First-principles data

With r²SCAN+rVV10 shifted to the HSE06 gap, we obtain for Sc2Se3 (space group No. 166) a calculated onset energy in excess of the band gap E_g of 0.69 eV, a photon energy at which the direct absorption coefficient reaches 10 μm⁻¹ of 2.90 eV, a 589 nm absorption coefficient due to k-conserving transitions of 0.00 per μm and a limiting efficiency of a 0.5-micrometre-thick solar cell based on the direct absorption spectrum of 5.8 %.
Calculations on CsKNbF6 (space group No. 163) with r²SCAN shifted to the HSE06 gap yield a calculated onset energy in excess of the band gap E_g of 5.53 eV, a photon energy at which the direct absorption coefficient reaches 10 μm⁻¹ of 8.25 eV, a 589 nm absorption coefficient due to k-conserving transitions of 0.00 per μm and a limiting efficiency of a 0.5-micrometre-thick solar cell based on the direct absorption spectrum of 0.4 %.